Simulation summary

## orthorhombic Co1 Ge1 Mo1 (Pnma)
AM05 results
density of states within about 0.4 eV of the Fermi energy: 0.904 states/eV per atom

## tetragonal O4 Si1 Ti1 (P-42_1m)
r²SCAN results
average volume per atom: 9 Å³ per atom